{"formula": "KBaAsO4", "sg": "Pnma", "xc": "r²SCAN", "% change in a per 1% change in cell volume": 0.36, "Δb/b (%) per 1% ΔV/V": 0.36, "Δc/c_0 in percent at a ΔV/V_0 of 1%": 0.28}
{"formula": "SrAl12O19", "sg": "P63/mmc", "xc": "r²SCAN", "% change in a per 1% change in cell volume": 0.29, "Δc/c_0 in percent at a ΔV/V_0 of 1%": 0.43}